Computed values

Compound & Space group & Case & Theory & Remark & Lowest energy change on exchanging the positions of two dissimilar atoms [eV] \\
\hline
tetragonal AgGa2AsSe2 & I-4m2 & - & r²SCAN+rVV10 & - & 0.97 \\
NbFeAs & F-43m & elements: metals & DFT (r2SCAN) & - & 4.61 \\
half-Heusler hafnium nickel tin & - & elements: metals & DFT (r2SCAN) & another defect is cheaper & 4.81 \\
3R-AgScO2 & - & elements: metals & DFT (r2SCAN) & - & 5.05 \\
trigonal MgAs2O6 & P-31m & - & hybrid DFT (HSE06) & - & 6.32 \\
rhombohedral MoCo & R-3m & - & DFT (r2SCAN) & - & 0.24 \\
tetragonal BaHgTe2 & I4/mcm & elements: metals & r²SCAN+rVV10 & - & 1.79 \\
tetragonal LaMgSb2 & P4/nmm & - & DFT (r2SCAN) & another defect is cheaper & 1.41 \\